Within r2SCAN+rVV10 with HSE06 band edges, S vacancy in Sc2TeS2 (space group Immm) (in the growth that favours it most) (remark: further charges may be stable) is found to have a ΔH_f (E_F = E_VBM + E_g/2) of 1.98 eV.
Within r2SCAN with HSE06 band edges, a fluorine vacancy in BaPbF6 (space group R-3, no. 148) (defect formation energy minimized over growth conditions) is found to have a ΔH_f (E_F = E_VBM + E_g/2) of 0.60 eV.
Within r2SCAN with HSE06 band edges, a selenium vacancy in SrCuSbOSe2 (space group P2_1/m, no. 11) (Wyckoff position 2e (0.12, 0.25, 0.86), at the chemical potential limit most favorable to the defect) (remark: further charges may be stable) is found to have a ΔH_f (E_F = E_VBM + E_g/2) of 1.94 eV.
A scandium vacancy in CaAgScS3 (space group P2_1/m, no. 11) (defect formation energy minimized over growth conditions) was studied in r2SCAN with HSE06 band edges (remark: further charges may be stable), where its ΔH_f (E_F = E_VBM + E_g/2) equals -0.51 eV.
A barium vacancy in BaCa2(CO3)2F2 (space group Cmcm, no. 63) (defect formation energy minimized over growth conditions) was studied in r2SCAN with HSE06 band edges (remark: further charges may be stable), where its ΔH_f (E_F = E_VBM + E_g/2) equals 0.23 eV.
Se on As's site in zinc-blende InAs (space group F-43m) (in the growth that favours it most) was studied in r2SCAN+rVV10 with HSE06 band edges (remark: further charges may be stable), where its ΔH_f (E_F = E_VBM + E_g/2) equals -0.26 eV.
A substitutional lithium impurity at the strontium site in Sr2RhSbO6 (space group P2_1/c, no. 14) (defect formation energy minimized over growth conditions) was studied in r2SCAN with HSE06 band edges, where its ΔH_f (E_F = E_VBM + E_g/2) equals 2.17 eV.
Gallium on the germanium site in Ga2GeO5 (space group Cmcm, no. 63) (defect formation energy minimized over growth conditions) was studied in r2SCAN with HSE06 band edges, where its ΔH_f (E_F = E_VBM + E_g/2) equals 0.78 eV.